1. Mg4Ag2Zn2Ga in P-1: r²SCAN zz component of the Ga electric-field-gradient tensor in its principal axis system 4.17 ×10²¹ V/m², asymmetry parameter of the electric field gradient at Ga 0.90, absolute value of eQV_zz/h at the gallium nucleus 17.2 MHz, maximum gallium nuclear quadrupole resonance (NQR) frequency 9.71 MHz
2. YIr2Sn2 in P4/nmm: r²SCAN zz component of the Y electric-field-gradient tensor in its principal axis system 3.06 ×10²¹ V/m², asymmetry parameter of the electric field gradient at Y 0.00
3. Pt2CuIn in P4/mmm: r²SCAN zz component of the Cu electric-field-gradient tensor in its principal axis system -2.92 ×10²¹ V/m², asymmetry parameter of the electric field gradient at Cu 0.00, absolute value of eQV_zz/h at the copper nucleus 15.5 MHz, maximum copper nuclear quadrupole resonance (NQR) frequency 7.77 MHz, zz component of the In electric-field-gradient tensor in its principal axis system -3.58 ×10²¹ V/m², asymmetry parameter of the electric field gradient at In 0.00
4. K3Na3VCl8 in R-3m: r2SCAN+U+rVV10 zz component of the K electric-field-gradient tensor in its principal axis system -1.92 ×10²¹ V/m², asymmetry parameter of the electric field gradient at K 0.25, absolute value of eQV_zz/h at the potassium nucleus 2.81 MHz, maximum potassium nuclear quadrupole resonance (NQR) frequency 1.42 MHz, zz component of the Na electric-field-gradient tensor in its principal axis system 0.40 ×10²¹ V/m², asymmetry parameter of the electric field gradient at Na 0.27